- Mg2Cd4S3Se3 (space group P3m1): WC calculated widest gap near the Fermi level 0.946 eV, calculated gap between filled and empty levels 0.946 eV
- BaZnOTe (space group P6₃mc, no. 186), temp. 300 K: r2SCAN+rVV10 median free path (heat carriers) 29 nm, median speed (heat carriers) 1.7 km/s, median lifetime (heat carriers) 16 ps
- GaNbF₆ (space group R3̄, no. 148): r²SCAN (remark: has imaginary modes) electronic permittivity 2.56, refractive index 1.60, birefringence 0.064, reflectance below the gap 0.053, electronic polarisability 11.5 Å³ per formula unit, highest polar longitudinal frequency 696 cm-1
- PdAu₆Zn₅ (space group Cmmm, no. 65): r²SCAN interband ε2 (3 eV) 8.8, interband ε2 (5 eV) 4.9
- Sr₂ON₂ (space group I4₁/amd, no. 141): HSE largest atomic moment 0.28 μB, magnetisation 0.00 T
- Sr₂In₅Sn (space group I4mm, no. 107): r²SCAN calculated band gap 0.00 eV
- La₂NiP (space group Cmcm, no. 63): r2SCAN+rVV10 bulk modulus 58 GPa
- AlB2-type ZrB₂, +6.75% [112̄0]/[11̄00] shear strain: GGA-PBEsol density of states within about 0.2 eV of the Fermi level 0.099 states/eV per atom, energy relative to the unstrained cell 38.51 meV/atom, shear stress 17.97 GPa
- GaAlO2 (space group R-3m), at 300 K: r²SCAN (remark: These force constants put the top of the spectrum at 736 cm⁻¹, where frozen waves give 822, so the fit is doubtful) lattice thermal conductivity (a) 46 W/(m K), lattice thermal conductivity (b) 46 W/(m K), lattice thermal conductivity (c) 22 W/(m K)
- Ca₂Pt₄Sn₃Bi (space group P4̄m2, no. 115): r²SCAN permittivity at 633 nm (ε1) -8.3, permittivity at 633 nm (ε2) 12
- C15b AuBe₅: r²SCAN colour CIELAB (L*) 68, colour CIELAB (a*) -2, colour CIELAB (b*) -5, colour CIELAB (C*) 5
- CrFeIr2 (space group Pmm2): r²SCAN (remark: metallic, and in good metals electrons carry most of the heat) bulk over shear modulus 1.95, longitudinal sound speed 4.95 km/s, transverse sound speed 2.73 km/s, mean sound speed 3.04 km/s, Debye temperature 382 K, minimum lattice thermal conductivity 1.0 W/(m K)
- ordered AlAs₀.₅Sb₀.₅ (space group I4̄2d, no. 122), +1.2% (001) biaxial strain: DD-r2SCANH calculated smallest direct gap 1.806 eV
- HfFeIr₂Co₂Al₂ (space group P4̄m2, no. 115): r²SCAN density of states within about 0.4 eV of the Fermi level 0.201 states/eV per atom, spin polarisation near the Fermi level 86.15 %, largest spin moment on one atom 3.224 μB
- VFeNiPt (space group I4̄m2, no. 119): r²SCAN absorption of a small sphere in water (400 to 700 nm) 9.0 μm²/μm³, absorption of a small sphere in water (700 to 1350 nm) 3.2 μm²/μm³
- IrCo₄Pt (space group P3̄m1, no. 164): r²SCAN net moment 1.40 μB/atom
- IrSbAs (space group P21/c): r2SCAN+SOC (remark: The undoped crystal's own electrons and holes change the coefficient by 10 μV/K or more up to 10¹⁸ per cm³ at 900 K, and the second set's often at heavier doping and lower temperature too. Those values hang on the gap, and on giving electrons and holes the same relaxation time. r2SCAN usually makes a gap too narrow. HSE06 gives these bands a gap of 1.22 eV) undoped conductivity over relaxation time (best conducting, 600 K) 0.0023 ×10¹⁸ per Ω m s, undoped conductivity over relaxation time (best conducting, 900 K) 0.090 ×10¹⁸ per Ω m s, undoped conductivity over relaxation time (second, 600 K) 0.0016 ×10¹⁸ per Ω m s, undoped conductivity over relaxation time (second, 900 K) 0.064 ×10¹⁸ per Ω m s, undoped conductivity over relaxation time (third, 600 K) 0.00085 ×10¹⁸ per Ω m s, undoped conductivity over relaxation time (third, 900 K) 0.038 ×10¹⁸ per Ω m s
- CdIn₂I₂Br₂ (space group C2/m, no. 12): r2SCAN+rVV10 mean electron mass 0.58 m_e
- LaPuBr5 (space group P21/m): r2SCAN+rVV10 energy above hull 21 meV/atom, cohesive energy 4.26 eV/atom, density 5.85 g/cm³, formation energy with spin-orbit coupling -2.035 eV/atom
- Ca₄RhCu₃ (space group Pmm2, no. 25): r²SCAN calculated band gap 0.00 eV
- hexagonal Ru (0001) deposited on cubic CaF₂ (111): r2SCAN+rVV10 (remark: this method failed a lab check: work of separation) work of separation 0.58 J/m²
- K₂NaLaF₆ (space group I4/m, no. 87), -0.75% (001) biaxial strain: HSE (remark: doubtful) hole mass (harmonic mean over directions) 3.981 m_e
- ZrNiSi₄ (space group R3̄m, no. 166): SCAN+rVV10 energy of formation -0.41 eV/atom
- YAg₃P₂S₈ (space group C2/c, no. 15), holes: r2SCAN+SOC Seebeck coefficient at 600 K (doping 1e+18 per cm³) 744 μV/K, Seebeck coefficient at 600 K (doping 1e+19 per cm³) 546 μV/K, Seebeck coefficient at 600 K (doping 1e+20 per cm³) 348 μV/K, Seebeck coefficient at 600 K (doping 1e+21 per cm³) 153 μV/K
- ScMg₂Ag (space group I4/mmm, no. 139): r²SCAN colour CIELAB (L*) 81, colour CIELAB (a*) 2, colour CIELAB (b*) 6, colour CIELAB (C*) 6
- β-MnS (space group F-43m): r²SCAN rms displacement along one axis at 298 K (Mn) 0.122 Å, rms displacement along one axis at 298 K (S) 0.115 Å
- La₂RhIrGa (space group P4/nmm, no. 129): r²SCAN plasma frequency 2.68 eV, rms Fermi velocity 4.06 ×10⁵ m/s, resistivity times mean free path 30.0 ×10⁻¹⁶ Ω m², lowest plasma frequency 1.77 eV, highest plasma frequency 3.04 eV, resistivity times mean free path along best axis 23.9 ×10⁻¹⁶ Ω m²
- SiO₂ (space group P1, no. 1): r²SCAN mean Bader charge (Si) 3.37 e, mean Bader charge (O) -1.68 e
- PuICl2 (space group Cmcm): r2SCAN+rVV10 energy of formation -2.14 eV/atom
- MgGaAlTe₂Se₂ (space group P1, no. 1): r2SCAN+rVV10 mean Bader charge (Mg) 1.62 e, mean Bader charge (Ga) 0.90 e, mean Bader charge (Al) 2.11 e, mean Bader charge (Te) -1.06 e, mean Bader charge (Se) -1.25 e
- CuAg₃Br₄ (space group P4̄3m, no. 215): HSE volume 29.1 Å³/atom
- Ba₂PaScAs₄ (space group P2/m, no. 10): r2SCAN+SOC valence spin splitting 0.00 meV, valence spin splitting coefficient α 0.00 eV Å, conduction spin splitting 0.00 meV, conduction spin splitting coefficient α 0.00 eV Å